[r2SCAN] ZrNi (Pmma): absorptive part of the interband relative permittivity at 3 eV = 16, absorptive part of the interband relative permittivity at 5 eV = 12
[r2SCAN] petříčekite (CuSe2): absorptive part of the interband relative permittivity at 0.5 eV = 14, absorptive part of the interband relative permittivity at 0.75 eV = 18, absorptive part of the interband relative permittivity at 1 eV = 11, absorptive part of the interband relative permittivity at 1.25 eV = 6.5, absorptive part of the interband relative permittivity at 1.5 eV = 4.7, absorptive part of the interband relative permittivity at 2 eV = 6.0
[r2SCAN] Zn2Y3Si4 (C2/m, #12): absorptive part of the interband relative permittivity at 0.5 eV = 23, absorptive part of the interband relative permittivity at 0.75 eV = 20, absorptive part of the interband relative permittivity at 1 eV = 24, absorptive part of the interband relative permittivity at 1.25 eV = 23, absorptive part of the interband relative permittivity at 1.5 eV = 24, absorptive part of the interband relative permittivity at 2 eV = 25
[r2SCAN] Cu3Pt5 (Cmmm, #65): absorptive part of the interband relative permittivity at 3 eV = 11, absorptive part of the interband relative permittivity at 5 eV = 4.7
[r2SCAN] AlEr2 (Pnma, #62): absorptive part of the interband relative permittivity at 3 eV = 13, absorptive part of the interband relative permittivity at 5 eV = 5.3
[r2SCAN] ZnPt2 (Pnma, #62): absorptive part of the interband relative permittivity at 3 eV = 13, absorptive part of the interband relative permittivity at 5 eV = 5.7
[r2SCAN] Au3Pt2Ca (P6/mmm, #191): absorptive part of the interband relative permittivity at 3 eV = 11, absorptive part of the interband relative permittivity at 5 eV = 4.7
[r2SCAN] CuPt3B (R-3m, #166): absorptive part of the interband relative permittivity at 3 eV = 12, absorptive part of the interband relative permittivity at 5 eV = 6.4